Calculated properties

Task: estimate the r²SCAN with spin–orbit coupling result for electrons in F6GeSn2 [P-1, No. 2].
Answer: Seebeck coefficient at 300 K (doping 1e+18 per cm³) -528 μV/K, Seebeck coefficient at 300 K (doping 1e+19 per cm³) -332 μV/K, Seebeck coefficient at 300 K (doping 1e+20 per cm³) -152 μV/K and Seebeck coefficient at 300 K (doping 1e+21 per cm³) -50 μV/K

Q: What does r²SCAN with spin–orbit coupling give for holes in Ag2BaS4Zr [I222, No. 23]?
A: The Seebeck coefficient at 300 K (doping 1e+18 per cm³) is 386 μV/K, the Seebeck coefficient at 300 K (doping 1e+19 per cm³) is 197 μV/K and the Seebeck coefficient at 300 K (doping 1e+20 per cm³) is 61 μV/K.

Task: estimate the HSE06 with spin–orbit coupling result for electrons in Ba2Cu2HfS5 [C2/m, No. 12].
Answer: Seebeck coefficient at 300 K (doping 1e+18 per cm³) -447 μV/K, Seebeck coefficient at 300 K (doping 1e+19 per cm³) -254 μV/K, Seebeck coefficient at 300 K (doping 1e+20 per cm³) -100 μV/K and Seebeck coefficient at 300 K (doping 1e+21 per cm³) -26 μV/K

Task: estimate the HSE06 with spin–orbit coupling result for holes in Bi3S6Sc [R-3, No. 148].
Answer: Seebeck coefficient at 300 K (doping 1e+18 per cm³) 675 μV/K, Seebeck coefficient at 300 K (doping 1e+19 per cm³) 477 μV/K, Seebeck coefficient at 300 K (doping 1e+20 per cm³) 280 μV/K and Seebeck coefficient at 300 K (doping 1e+21 per cm³) 93 μV/K

Q: What does r²SCAN with spin–orbit coupling give for electrons in Cs2Se3Sn [C2/m, No. 12]?
A: The Seebeck coefficient at 300 K (doping 1e+18 per cm³) is -582 μV/K, the Seebeck coefficient at 300 K (doping 1e+19 per cm³) is -386 μV/K, the Seebeck coefficient at 300 K (doping 1e+20 per cm³) is -204 μV/K and the Seebeck coefficient at 300 K (doping 1e+21 per cm³) is -70 μV/K.

Q: What does r²SCAN with spin–orbit coupling give for holes in orthorhombic tantalum nickel selenide (remark: The undoped crystal's own electrons and holes change the coefficient by 10 μV/K or more up to 10²⁰ per cm³ at 300 K, up to 10²¹ at 600 K and up to 10²¹ at 900 K, and the second set's often at heavier doping and lower temperature too. Those values, of which some even have their sign reversed, hang on the overlap, and on giving electrons and holes the same relaxation time. r2SCAN can close a real gap)?
A: The Seebeck coefficient at 300 K (doping 1e+20 per cm³) is 14 μV/K and the Seebeck coefficient at 300 K (doping 1e+21 per cm³) is 27 μV/K.

Task: estimate the r²SCAN with spin–orbit coupling result for electrons in BaN3Ni [C2/m, No. 12] (remark: The undoped crystal's own electrons and holes change the coefficient by 10 μV/K or more up to 10¹⁹ per cm³ at 600 K and up to 10²⁰ at 900 K, and the second set's often at heavier doping and lower temperature too. Those values hang on the gap, and on giving electrons and holes the same relaxation time. r2SCAN usually makes a gap too narrow. HSE06 gives these bands a gap of 1.66 eV; The electrons are so heavy that they may hop rather than move in bands, which the calculation assumes).
Answer: Seebeck coefficient at 300 K (doping 1e+18 per cm³) -718 μV/K, Seebeck coefficient at 300 K (doping 1e+19 per cm³) -519 μV/K, Seebeck coefficient at 300 K (doping 1e+20 per cm³) -322 μV/K and Seebeck coefficient at 300 K (doping 1e+21 per cm³) -128 μV/K

Q: What does r²SCAN with spin–orbit coupling give for electrons in NiPt2Se6 [C2/m] (remark: The undoped crystal's own electrons and holes change the coefficient by 10 μV/K or more up to 10²⁰ per cm³ at 300 K, up to 10²¹ at 600 K and up to 10²¹ at 900 K, and the second set's often at heavier doping and lower temperature too. Those values hang on the overlap, and on giving electrons and holes the same relaxation time. r2SCAN can close a real gap. HSE06 gives these bands a gap of 0.11 eV)?
A: The Seebeck coefficient at 300 K (doping 1e+18 per cm³) is -63 μV/K, the Seebeck coefficient at 300 K (doping 1e+19 per cm³) is -66 μV/K, the Seebeck coefficient at 300 K (doping 1e+20 per cm³) is -84 μV/K and the Seebeck coefficient at 300 K (doping 1e+21 per cm³) is -62 μV/K.

Q: What does r²SCAN with spin–orbit coupling give for holes in bismuth selenite [P21/c, No. 14] (remark: The holes are so heavy that they may hop rather than move in bands, which the calculation assumes)?
A: The Seebeck coefficient at 300 K (doping 1e+18 per cm³) is 719 μV/K, the Seebeck coefficient at 300 K (doping 1e+19 per cm³) is 521 μV/K, the Seebeck coefficient at 300 K (doping 1e+20 per cm³) is 322 μV/K and the Seebeck coefficient at 300 K (doping 1e+21 per cm³) is 122 μV/K.

Q: What does HSE06 with spin–orbit coupling give for holes in Ca5Si2N6 [C2/c]?
A: The Seebeck coefficient at 300 K (doping 1e+18 per cm³) is 560 μV/K, the Seebeck coefficient at 300 K (doping 1e+19 per cm³) is 362 μV/K, the Seebeck coefficient at 300 K (doping 1e+20 per cm³) is 174 μV/K and the Seebeck coefficient at 300 K (doping 1e+21 per cm³) is 51 μV/K.

Q: What does r²SCAN with spin–orbit coupling give for electrons in PtP2S6 [C2] (remark: The undoped crystal's own electrons and holes change the coefficient by 10 μV/K or more up to 10¹⁸ per cm³ at 900 K, and the second set's often at heavier doping and lower temperature too. Those values hang on the gap, and on giving electrons and holes the same relaxation time. r2SCAN usually makes a gap too narrow. HSE06 gives these bands a gap of 1.85 eV)?
A: The Seebeck coefficient at 300 K (doping 1e+18 per cm³) is -584 μV/K, the Seebeck coefficient at 300 K (doping 1e+19 per cm³) is -391 μV/K, the Seebeck coefficient at 300 K (doping 1e+20 per cm³) is -230 μV/K and the Seebeck coefficient at 300 K (doping 1e+21 per cm³) is -103 μV/K.

Task: estimate the HSE06 with spin–orbit coupling result for electrons in Cu2HgSSe3Si [Cm, No. 8].
Answer: Seebeck coefficient at 300 K (doping 1e+18 per cm³) -247 μV/K, Seebeck coefficient at 300 K (doping 1e+19 per cm³) -91 μV/K and Seebeck coefficient at 300 K (doping 1e+20 per cm³) -36 μV/K

Task: estimate the r²SCAN with spin–orbit coupling result for holes in zinc(II) selenide [R3m, No. 160].
Answer: Seebeck coefficient at 300 K (doping 1e+18 per cm³) 483 μV/K, Seebeck coefficient at 300 K (doping 1e+19 per cm³) 293 μV/K, Seebeck coefficient at 300 K (doping 1e+20 per cm³) 132 μV/K and Seebeck coefficient at 300 K (doping 1e+21 per cm³) 36 μV/K

Q: What does HSE06 with spin–orbit coupling give for holes in Bi2O2Sr2Te3 [C2/m, No. 12]?
A: The Seebeck coefficient at 300 K (doping 1e+18 per cm³) is 402 μV/K, the Seebeck coefficient at 300 K (doping 1e+19 per cm³) is 226 μV/K and the Seebeck coefficient at 300 K (doping 1e+21 per cm³) is 33 μV/K.

Task: estimate the r²SCAN with spin–orbit coupling result for electrons in CsHO8P2Zn2 [Cmce, No. 64].
Answer: Seebeck coefficient at 300 K (doping 1e+18 per cm³) -408 μV/K, Seebeck coefficient at 300 K (doping 1e+19 per cm³) -217 μV/K and Seebeck coefficient at 300 K (doping 1e+20 per cm³) -71 μV/K

Q: What does r²SCAN with spin–orbit coupling give for electrons in Ge3SeTe2 [P-3m1, No. 164] (remark: The undoped crystal's own electrons and holes change the coefficient by 10 μV/K or more up to 10¹⁸ per cm³ at 300 K, up to 10¹⁹ at 600 K and up to 10²⁰ at 900 K, and the second set's often at heavier doping and lower temperature too. Those values, of which some even have their sign reversed, hang on the gap, and on giving electrons and holes the same relaxation time. r2SCAN usually makes a gap too narrow. HSE06 gives these bands a gap of 0.29 eV)?
A: The Seebeck coefficient at 300 K (doping 1e+18 per cm³) is -135 μV/K, the Seebeck coefficient at 300 K (doping 1e+19 per cm³) is -224 μV/K, the Seebeck coefficient at 300 K (doping 1e+20 per cm³) is -134 μV/K and the Seebeck coefficient at 300 K (doping 1e+21 per cm³) is -73 μV/K.

Task: estimate the HSE06 with spin–orbit coupling result for electrons in Ca2CuP3Zn2 [P63/mmc, No. 194].
Answer: Seebeck coefficient at 300 K (doping 1e+18 per cm³) -575 μV/K, Seebeck coefficient at 300 K (doping 1e+19 per cm³) -378 μV/K, Seebeck coefficient at 300 K (doping 1e+20 per cm³) -194 μV/K and Seebeck coefficient at 300 K (doping 1e+21 per cm³) -59 μV/K

Task: estimate the r²SCAN with spin–orbit coupling result for holes in BaMgSb2Sr [Cmc21, No. 36] (remark: The undoped crystal's own electrons and holes change the coefficient by 10 μV/K or more up to 10¹⁸ per cm³ at 900 K, and the second set's often at heavier doping and lower temperature too. Those values hang on the gap, and on giving electrons and holes the same relaxation time. r2SCAN usually makes a gap too narrow. HSE06 gives these bands a gap of 0.86 eV).
Answer: Seebeck coefficient at 300 K (doping 1e+18 per cm³) 389 μV/K, Seebeck coefficient at 300 K (doping 1e+19 per cm³) 201 μV/K, Seebeck coefficient at 300 K (doping 1e+20 per cm³) 86 μV/K and Seebeck coefficient at 300 K (doping 1e+21 per cm³) 25 μV/K

Task: estimate the r²SCAN with spin–orbit coupling result for holes in ZrTiO4 [I41/a].
Answer: Seebeck coefficient at 300 K (doping 1e+18 per cm³) 659 μV/K, Seebeck coefficient at 300 K (doping 1e+19 per cm³) 461 μV/K, Seebeck coefficient at 300 K (doping 1e+20 per cm³) 270 μV/K and Seebeck coefficient at 300 K (doping 1e+21 per cm³) 127 μV/K

Task: estimate the HSE06 with spin–orbit coupling result for electrons in B2S4Sr [R-3, No. 148].
Answer: Seebeck coefficient at 300 K (doping 1e+18 per cm³) -670 μV/K, Seebeck coefficient at 300 K (doping 1e+19 per cm³) -472 μV/K, Seebeck coefficient at 300 K (doping 1e+20 per cm³) -276 μV/K and Seebeck coefficient at 300 K (doping 1e+21 per cm³) -100 μV/K

Q: What does HSE06 with spin–orbit coupling give for electrons in As2La4O4S5 [P1, No. 1]?
A: The Seebeck coefficient at 300 K (doping 1e+18 per cm³) is -669 μV/K, the Seebeck coefficient at 300 K (doping 1e+19 per cm³) is -471 μV/K, the Seebeck coefficient at 300 K (doping 1e+20 per cm³) is -274 μV/K and the Seebeck coefficient at 300 K (doping 1e+21 per cm³) is -89 μV/K.

Q: What does r²SCAN with spin–orbit coupling give for holes in NiN2Se2 [C2/m] (remark: The undoped crystal's own electrons and holes change the coefficient by 10 μV/K or more up to 10²⁰ per cm³ at 300 K, up to 10²⁰ at 600 K and up to 10²⁰ at 900 K, and the second set's often at heavier doping and lower temperature too. Those values, of which some even have their sign reversed, hang on the gap, and on giving electrons and holes the same relaxation time. r2SCAN usually makes a gap too narrow. HSE06 gives these bands a gap of 0.30 eV)?
A: The Seebeck coefficient at 300 K (doping 1e+18 per cm³) is -47 μV/K, the Seebeck coefficient at 300 K (doping 1e+19 per cm³) is -25 μV/K, the Seebeck coefficient at 300 K (doping 1e+20 per cm³) is 73 μV/K and the Seebeck coefficient at 300 K (doping 1e+21 per cm³) is 26 μV/K.

Task: estimate the r²SCAN with spin–orbit coupling result for holes in AlInSe3TeZn [P1, No. 1].
Answer: Seebeck coefficient at 300 K (doping 1e+18 per cm³) 449 μV/K, Seebeck coefficient at 300 K (doping 1e+19 per cm³) 260 μV/K, Seebeck coefficient at 300 K (doping 1e+20 per cm³) 120 μV/K and Seebeck coefficient at 300 K (doping 1e+21 per cm³) 55 μV/K

Task: estimate the r²SCAN with spin–orbit coupling result for electrons in vacancy-ordered double perovskite cesium hexabromotellurate.
Answer: Seebeck coefficient at 300 K (doping 1e+18 per cm³) -514 μV/K, Seebeck coefficient at 300 K (doping 1e+19 per cm³) -318 μV/K, Seebeck coefficient at 300 K (doping 1e+20 per cm³) -140 μV/K and Seebeck coefficient at 300 K (doping 1e+21 per cm³) -36 μV/K

Task: estimate the r²SCAN with spin–orbit coupling result for holes in Ge2O7Sr2Zn melilite (remark: The holes are so heavy that they may hop rather than move in bands, which the calculation assumes).
Answer: Seebeck coefficient at 300 K (doping 1e+18 per cm³) 750 μV/K, Seebeck coefficient at 300 K (doping 1e+19 per cm³) 552 μV/K, Seebeck coefficient at 300 K (doping 1e+20 per cm³) 355 μV/K and Seebeck coefficient at 300 K (doping 1e+21 per cm³) 172 μV/K

Q: What does HSE06 with spin–orbit coupling give for electrons in scandium(III) telluride [R-3, No. 148]?
A: The Seebeck coefficient at 300 K (doping 1e+18 per cm³) is -656 μV/K, the Seebeck coefficient at 300 K (doping 1e+19 per cm³) is -458 μV/K, the Seebeck coefficient at 300 K (doping 1e+20 per cm³) is -259 μV/K and the Seebeck coefficient at 300 K (doping 1e+21 per cm³) is -66 μV/K.

Q: What does r²SCAN with spin–orbit coupling give for holes in Be3F9RbZn [P-6c2, No. 188] (remark: The holes are so heavy that they may hop rather than move in bands, which the calculation assumes)?
A: The Seebeck coefficient at 300 K (doping 1e+18 per cm³) is 825 μV/K, the Seebeck coefficient at 300 K (doping 1e+19 per cm³) is 626 μV/K, the Seebeck coefficient at 300 K (doping 1e+20 per cm³) is 428 μV/K and the Seebeck coefficient at 300 K (doping 1e+21 per cm³) is 225 μV/K.

Task: estimate the HSE06 with spin–orbit coupling result for electrons in BaCu2GeS3Se [P1, No. 1].
Answer: Seebeck coefficient at 300 K (doping 1e+18 per cm³) -385 μV/K, Seebeck coefficient at 300 K (doping 1e+19 per cm³) -196 μV/K and Seebeck coefficient at 300 K (doping 1e+20 per cm³) -60 μV/K

Task: estimate the r²SCAN with spin–orbit coupling result for holes in Ag2BeSe4Sn [I-42m, No. 121] (remark: The undoped crystal's own electrons and holes change the coefficient by 10 μV/K or more up to 10¹⁸ per cm³ at 300 K, up to 10¹⁹ at 600 K and up to 10²⁰ at 900 K, and the second set's often at heavier doping and lower temperature too. Those values, of which some even have their sign reversed, hang on the gap, and on giving electrons and holes the same relaxation time. r2SCAN usually makes a gap too narrow. HSE06 gives these bands a gap of 0.64 eV).
Answer: Seebeck coefficient at 300 K (doping 1e+18 per cm³) 287 μV/K, Seebeck coefficient at 300 K (doping 1e+19 per cm³) 306 μV/K, Seebeck coefficient at 300 K (doping 1e+20 per cm³) 177 μV/K and Seebeck coefficient at 300 K (doping 1e+21 per cm³) 72 μV/K

Task: estimate the HSE06 with spin–orbit coupling result for holes in As2CuGa3Te2 [P-4m2, No. 115].
Answer: Seebeck coefficient at 300 K (doping 1e+18 per cm³) 346 μV/K, Seebeck coefficient at 300 K (doping 1e+19 per cm³) 186 μV/K, Seebeck coefficient at 300 K (doping 1e+20 per cm³) 97 μV/K and Seebeck coefficient at 300 K (doping 1e+21 per cm³) 45 μV/K

Q: What does r²SCAN with spin–orbit coupling give for holes in CaS3Sn2 [I4/mmm, No. 139] (remark: The undoped crystal's own electrons and holes change the coefficient by 10 μV/K or more up to 10¹⁹ per cm³ at 600 K and up to 10¹⁹ at 900 K, and the second set's often at heavier doping and lower temperature too. Those values hang on the gap, and on giving electrons and holes the same relaxation time. r2SCAN usually makes a gap too narrow. HSE06 gives these bands a gap of 0.47 eV)?
A: The Seebeck coefficient at 300 K (doping 1e+18 per cm³) is 366 μV/K, the Seebeck coefficient at 300 K (doping 1e+19 per cm³) is 184 μV/K and the Seebeck coefficient at 300 K (doping 1e+20 per cm³) is 61 μV/K.

Q: What does HSE06 with spin–orbit coupling give for holes in Ca2OTe [P4/nmm, No. 129]?
A: The Seebeck coefficient at 300 K (doping 1e+18 per cm³) is 513 μV/K, the Seebeck coefficient at 300 K (doping 1e+19 per cm³) is 318 μV/K, the Seebeck coefficient at 300 K (doping 1e+20 per cm³) is 142 μV/K and the Seebeck coefficient at 300 K (doping 1e+21 per cm³) is 33 μV/K.